Computed values

Task: estimate the PBE0 result for a complex of a substitutional Mg impurity at the Al site and a substitutional Zr impurity at the Al site in alpha-alumina.
Answer: ε(+/0) − E_v 0.75 eV, ε(0/-) − E_v 6.95 eV and ε(-/2-) − E_v 8.32 eV

Q: What does r2SCAN+rVV10 give for phosphorus triiodide (PI3) (P63, No. 173)?
A: The m_e* is 1.30 m_0.

Task: estimate the DFT-HSE06 result for a substitutional Nb impurity at the Ge site in amorphous Ge33.33O66.67 (at.%) (site-averaged) (remark: this method failed its lab check; a learned potential made the glass).
Answer: ε(+/0) − E_v 4.47 eV, E_c − ε(+/0) 0.76 eV, ε(+/-) − E_v 4.61 eV and E_c − ε(+/-) 0.61 eV

Task: estimate the DFT-r2SCAN result for CoGaMo (I4mm, No. 107).
Answer: average atomic basin volume of molybdenum from Bader analysis 14.7 Å3, average atomic basin volume of cobalt from Bader analysis 11.9 Å3 and average atomic basin volume of gallium from Bader analysis 12.8 Å3

Q: What does DFT-r2SCAN give for Ba3TiO5 (I4/mcm)?
A: The mean atoms-in-molecules (AIM) charge on Ba is 1.55 e, the mean atoms-in-molecules (AIM) charge on Ti is 2.13 e and the mean atoms-in-molecules (AIM) charge on O is -1.35 e.

Q: What does PET-OMat-S (machine-learned potential) give for AlIn2PSb2 (I-4m2, No. 119)?
A: The bulk modulus is 48 GPa.

Q: What does r2SCAN+rVV10 give for orthorhombic ScAlN2 (010) [wurtzite (10-10)] covered by cubic calcium fluoride (111)?
A: The ideal work of separation (W_sep) is 1.10 J m⁻², the shortest film–substrate distance is 2.14 Å and the potential step due to the interface dipole is 0.192 eV.

Task: estimate the DFT-r2SCAN result for Na3Li3TePo2 (Imm2).
Answer: average bond length from Li to its 4 closest atoms 3.062 Å

Q: What does DFT-r2SCAN give for Cs2K2O4Os (C2/m, No. 12)?
A: The Os–O nearest-neighbor distance is 1.90 Å, the K–O nearest-neighbor distance is 2.76 Å and the Cs–O nearest-neighbor distance is 2.93 Å.

Q: What does r2SCAN+rVV10 give for orthorhombic Gd3NbO7 (100) covered by half-Heusler HoNiSb (110)?
A: The ideal work of separation (W_sep) is 1.67 J m⁻², the shortest film–substrate distance is 2.14 Å and the potential step due to the interface dipole is 2.95 eV.

Task: estimate the HSE06+BSE result for silicon diselenide (SiSe2) (I4/mcm, No. 140).
Answer: ground-state direct-exciton binding energy 0.680 eV

Task: estimate the DFT-r2SCAN result for Ge3Pd5Sr (Cmcm, No. 63).
Answer: strontium 4d density of states at the Fermi energy per eV per strontium atom 0.35, palladium 4d density of states at the Fermi energy per eV per palladium atom 0.25, germanium 4s density of states at the Fermi energy per eV per germanium atom 0.056 and germanium 4p density of states at the Fermi energy per eV per germanium atom 0.49

Q: What does DFT-HSE06 give for Rb3Sc2Se6U (C2/m, No. 12)?
A: The calculated bandgap energy is 0.88 eV.

Q: What does DFT-PBEsol give for Zn substituting for Ga (12-fold site) in CaPtGa5 (P4/mmm) (1 in 20)?
A: The DOS within ~0.4 eV of E_F is 0.301 states/eV per atom.

Task: estimate the N12 result for a (11-20) slab of NiP2Zr2 (P63/mmc, No. 194) (5.6-Å-thick slab).
Answer: DOS within ~0.2 eV of E_F 0.550 states/eV per atom

Q: What does DFT-r2SCAN give for Al3Au4Y (P4/mmm, No. 123)?
A: The hyperbolic window width is 0.00 eV and the average interband ε₂ between 800 and 2500 nm is 41.

Task: estimate the DFT-r2SCAN result for a neutral Ti vacancy in HfN5Ti5 (C2/m, No. 12) (2c site (0, 0, 0.5), under Ti-rich conditions).
Answer: unrelaxed formation energy E_f 3.07 eV and change in total magnetization 0.0 μ_B

Task: estimate the DFT-PBEsol result for As4B4InN (R3m, No. 160) (biaxial ε_∥ = -2.4%, (10-10) plane).
Answer: average volume per atom 13.5 Å^3/atom

Q: What does r2SCAN+rVV10 give for As4Eu3Ga2 (C2/c, No. 15)?
A: The second-order elastic constant C11 is 103 GPa, the second-order elastic constant C12 is 26.9 GPa, the second-order elastic constant C13 is 33.5 GPa, the second-order elastic constant C22 is 123 GPa, the second-order elastic constant C23 is 26.7 GPa and the second-order elastic constant C33 is 82.5 GPa.

Q: What does EAM (force field) give for Co4Ni (I4/m, No. 87)?
A: The bulk modulus is 177 GPa.

Q: What does DFT-r2SCAN give for CaYAl6 (P4/mmm)?
A: The net magnetization is 0.00 μB/atom.

Task: estimate the HSE06 + SOC result for the AlGaN (Al content 56.25%)/gallium nitride interface on In0.125Ga0.875N(0001).
Answer: conduction band lineup (GaN measured from Al0.5625Ga0.4375N) -0.644 eV, calculated bandgap of Al0.5625Ga0.4375N 3.96 eV and calculated bandgap of GaN 3.04 eV

Task: estimate the r2SCAN+rVV10 result for Ba2Bi6Zn (C2/m, No. 12).
Answer: unscreened plasma frequency 4.36 eV, r.m.s. Fermi speed 7.07 ×10⁵ m/s, electrical resistivity times electron MFP 19.4 ×10⁻¹⁶ Ω m², minimum plasma frequency 3.28 eV, maximum plasma energy ħω_p 4.96 eV and ρ_0λ along the best axis 15.9 ×10⁻¹⁶ Ω m²

Q: What does OFR2 give for Au2Co2O6Te (C2/m, No. 12)?
A: The net magnetization is 0.55 μB/atom.

Task: estimate the DFT-HSE06 result for the (100) surface of AgCl (P42/mnm) (7.1 Å film).
Answer: surface electron affinity χ 3.88 eV
In experiments on AgCl (Fm-3m), the surface electron affinity is 3 eV.

Task: estimate the r2SCAN+rVV10 result for Se4SnTi (C2/m, No. 12).
Answer: formation energy per atom -0.81 eV per atom

Task: estimate the DFT-r2SCAN result for monoclinic silicon pyrophosphate (T = 600 K).
Answer: wavenumber below which vibrational modes carry 50% of the heat current 111 cm⁻¹ and wavenumber below which vibrational modes carry 90% of the heat current 416 cm⁻¹

Task: estimate the DFT-PBEsol result for a (100) slab of CGe2Mo2Y2 (C2/m, No. 12) (9.2-Å-thick slab).
Answer: DOS within ~0.2 eV of E_F 0.559 states/eV per atom

Q: What does DFT-HSE06 give for CaO2Zn (Pna21, No. 33)?
A: The calculated minimum vertical gap between the valence and conduction bands is 3.84 eV and the calculated band gap including spin-orbit coupling is 3.84 eV.

Q: What does DFT-r2SCAN give for CN2Nd2S2 (C2/m, No. 12)?
A: The m_e* is 1.10 m_0.

Task: estimate the HSE12s result for Cu2CdSnS2Te2 (Fmm2) (at 2 GPa).
Answer: calculated bandgap energy 0.69 eV

Task: estimate the HSE06 + SOC result for conduction electrons in cubic cesium lead fluoride.
Answer: S at carrier concentration 1e+18 cm⁻³ and T = 900 K -520 uV/K, S at carrier concentration 1e+19 cm⁻³ and T = 900 K -324 uV/K and S at carrier concentration 1e+20 cm⁻³ and T = 900 K -147 uV/K